DFT results

Within PET-MAD-S 1.6 (machine-learned potential), WPd2 (Immm) is found to have a bulk modulus of 229 GPa.
Within r2SCAN+U+rVV10, C2H7FeO8P (P21/c) is found to have an elastic constant C44 of 27.3 GPa, an elastic constant C55 of 25.7 GPa, an elastic constant C66 of 19.4 GPa, an elastic constant C15 of 6.6 GPa, an elastic constant C25 of 8.3 GPa and an elastic constant C35 of 20.0 GPa.
Within r2SCAN+rVV10, C15H13Cl3N3NdO (P-1) is found to have a closest H–O contact distance of 0.98 Å, a closest H–C contact distance of 1.08 Å, a closest N–C contact distance of 1.34 Å, a closest H–Cl contact distance of 2.18 Å and a closest Nd–O contact distance of 2.52 Å.
Within r2SCAN+rVV10 and r2SCAN, NSe2 (P1) (remark: signs depend on the cell's orientation) is found to have a piezoelectric constant e31 of -0.01 C/m2, a piezoelectric constant e32 of 0.01 C/m2, a piezoelectric constant e33 of -0.01 C/m2, a piezoelectric constant e34 of -0.02 C/m2, a piezoelectric constant e35 of 0.00 C/m2 and a piezoelectric constant e36 of 0.00 C/m2.
Hole carriers in defect chalcopyrite HgAl2Se4 was studied in HSE06 + SOC, where its thermopower at 900 K for a doping level of 1e+18 cm⁻³ equals 789 uV/K, its thermopower at 900 K for a doping level of 1e+19 cm⁻³ equals 590 uV/K, its thermopower at 900 K for a doping level of 1e+20 cm⁻³ equals 393 uV/K and its thermopower at 900 K for a doping level of 1e+21 cm⁻³ equals 202 uV/K.
Within DFT-r2SCAN, CaMg14Al (Amm2) is found to have a closest Mg–Al contact distance of 3.07 Å, a NN Mg–Mg separation of 3.09 Å and a closest Ca–Al contact distance of 3.19 Å.
Na3PoF (Pm-3m) was studied in DFT-PBEsol, where its calculated E_gap equals 1.3 eV.
SrLaAgTe2Se (Cmcm) was studied in r2SCAN+rVV10, where its average on-site IFC (Ag) equals 53 N/m, its average on-site IFC (Sr) equals 44 N/m, its average on-site IFC (La) equals 103 N/m, its average on-site IFC (Te) equals 78 N/m and its average on-site IFC (Se) equals 85 N/m.
Within DFT-r2SCAN, NbPd5 (Cmmm) is found to have an average Bader volume per Nb atom of 12.5 Å^3 and an average Bader volume per Pd atom of 15.8 Å^3.
Within MACE-MPA-0 (machine-learned potential), SrY2S3 (P-3m1) (P3m1 order with 33% unlike pairs) is found to have a bulk modulus of 73 GPa.
Within r2SCAN+rVV10, melt-quenched amorphous In–Hf–O (27.3 at.% In, 10.6 at.% Hf and 62.1 at.% O) (remark: a learned potential made the glass; this method failed its lab check; its conductivities tend to be low) is found to have a κ_AF at 600 K of 0.937 W/m-K.
Bi7Ta3O18 (C2/m) was studied in DFT-r2SCAN, where its elastic constant C46 equals 12.4 GPa.
Hole carriers in MgAgSb (magnesium silver antimonide) (F-43m) was studied in HSE06 + SOC, where its thermopower at 600 K for a doping level of 1e+18 cm⁻³ equals -1 uV/K, its thermopower at 600 K for a doping level of 1e+19 cm⁻³ equals -1 uV/K, its thermopower at 600 K for a doping level of 1e+20 cm⁻³ equals 1 uV/K and its thermopower at 600 K for a doping level of 1e+21 cm⁻³ equals 13 uV/K.
Within DFT-r2SCAN, Mg2Rh5InSi2 (P4/mbm) is found to have an interband contribution to ε_2 at 3 eV of 9.0 and an interband contribution to ε_2 at 5 eV of 6.8.
Rb2LuScS4 (P-3m1) was studied in optB86b-vdW, where its reciprocal of the direction-averaged inverse hole effective mass equals 0.598 m0.
Within DFT-r2SCAN, CrPd14Te (P4/mmm) is found to have a Cr 3d electron count per atom (filled states) of 4.8, an occupied Cr 3d band center relative to the Fermi level of -1.78 eV, a Pd 4d electron count per atom (filled states) of 9.3, an occupied Pd 4d band center relative to the Fermi level of -2.57 eV, a Te 5s electron count per atom (filled states) of 1.7 and an occupied Te 5s band center relative to the Fermi level of -12.70 eV.
K2PdSe2 (Immm) was studied in DFT-r2SCAN, where its lowest optical-branch frequency at the BZ center (negative for an imaginary mode) equals 67.04 cm^-1.
Within HSE06 + SOC, electrons in MgSn(SO4)2 (C2/m) is found to have a thermopower at 900 K for a doping level of 1e+18 cm⁻³ of -756 uV/K, a thermopower at 900 K for a doping level of 1e+19 cm⁻³ of -558 uV/K, a thermopower at 900 K for a doping level of 1e+20 cm⁻³ of -360 uV/K and a thermopower at 900 K for a doping level of 1e+21 cm⁻³ of -165 uV/K.
A (001) slab of CaB4 (calcium tetraboride) (P4/mbm) was studied in r2SCAN+rVV10, where its surface energy γ equals 2.5 J m⁻².
Within DFT-r2SCAN, Y6Ge5Te (Cmcm) is found to have a heat of formation of -1.1 eV/atom.
Within rev-vdW-DF2, TiAg5 (P4/mmm) (on the lattice of ZrAg5) is found to have a magnetic moment per atom of 0.2 μB/atom.
Within r2SCAN + SOC, hole carriers in CdGa4P4S (R3m) is found to have a peak τ-scaled power factor σS²/τ at room temperature of 6.0 ×10¹⁰ W/(m K² s), a peak τ-scaled power factor σS²/τ at 600 K of 20 ×10¹⁰ W/(m K² s) and a peak τ-scaled power factor σS²/τ at 900 K of 39 ×10¹⁰ W/(m K² s).
Within DFT-r2SCAN, a (10-1) slab of BaSiO3 (barium metasilicate) (C2/c) (O-terminated, with Ba beneath) is found to have an outward shift δz of outer O atoms with respect to mid-slab of -0.12 Å.
Within DFT-r2SCAN, Ta3O7F (Cmmm) is found to have an effective mass of electrons of 0.62 m0.
Within DFT-r2SCAN, V6FePt (Pm-3) (remark: metallic, and in good metals electrons carry most of the heat) is found to have a Pugh ratio (K/G) of 1.84, a speed of sound (longitudinal) of 6.46 km/s, a transverse sound velocity of 3.63 km/s, a Debye-averaged speed of sound of 4.03 km/s, a Θ_D of 509 K and a lower limit of lattice thermal conductivity of 1.4 W/m-K.
Ag2GeS3 (Cmc21) was studied in DFT-r2SCAN, where its refractive index for polarisation parallel to the a-axis equals 2.616, its refractive index for polarisation parallel to the b-axis equals 2.663 and its refractive index for light polarized along the c axis equals 2.764.
Within DFT-r2SCAN, RbGe3NbO9 (P-6c2) is found to have a calculated direct gap E_g^dir of 4.05 eV.
Within r2SCAN+rVV10, AgSb2TeS3 (R-3m) is found to have a modulus of elasticity in shear of 13.0 GPa, an elastic modulus (E) of 36.2 GPa, a Poisson's ratio of 0.39, a mass per unit volume of 5.32 g cm⁻³, a bulk modulus of elasticity of 55.8 GPa and a universal anisotropy index A^U of 1.1.
Pb4HgS5 (I4) was studied in MACE-MPA-0 (machine-learned potential), where its volume per atom equals 26 Å³/atom.
ScMg2Ag2 (Cmmm) was studied in DFT-r2SCAN, where its width of the photon-energy range with hyperbolic dispersion equals 0.00 eV and its mean imaginary part of the interband dielectric function from 800 to 2500 nm equals 35.
Within DFT-r2SCAN, MgHfNi2 (P4/mmm) is found to have a 450 nm reflectance of 43 %, a 550 nm reflectance of 40 %, a 633 nm reflectance of 44 % and a 650 nm reflectance of 45 %.
An oxygen vacancy defect in 3R-copper gallium oxide was studied in r2SCAN with HSE06 band edges (remark: further charges may be stable), where its ZPL energy for electron capture by the +1 charge state equals 1.75 eV, its relaxation energy for electron capture in charge state +1 equals 0.56 eV, its mean phonon energy of the q → q − 1 electron-capture transition with q = +1 equals 35 meV, its lower limit on the Huang–Rhys factor for electron capture by a center of charge +1 equals 15.9, its classical ΔE_b for nonradiative electron capture at charge +1 equals 0.63 eV and its emission peak energy for radiative electron capture in charge state +1 equals 1.19 eV.